We ran EAM (force field) on TaNiCo4 [F-43m] and found that its unit cell volume is 293.4 Å³, its number of formula units Z is 4 and its volume per atom is 12.22 Å³.
We ran GGA-PBEsol on Ga2 Mg8 Pb1 Sn1 [I4/mmm] and found that its cell volume (24 atoms) is 578.6 Å³.
When Hg1 Na2 O4 Si1 [C222₁] is calculated with r²SCAN, the cell volume is 461.5 Å³ and the number of atoms in the cell is 32.
When Bi2SeS [R3m] is calculated with DFT-LDA, the conventional cell volume (hexagonal axes) is 302.4 Å³ and the number of formula units Z is 3.